First-principles data

| Crystal | Space group | Functional | Interband contribution to ε_2 at 0.5 eV | Interband contribution to ε_2 at 0.75 eV | Interband contribution to ε_2 at 1 eV | Interband contribution to ε_2 at 1.25 eV | Interband contribution to ε_2 at 1.5 eV | Interband contribution to ε_2 at 2 eV |
|---|---|---|---|---|---|---|---|---|
| tetragonal YFeRuP2 | I-4m2, No. 119 | r²SCAN | 27 | 30 | 26 | 18 | 18 | 16 |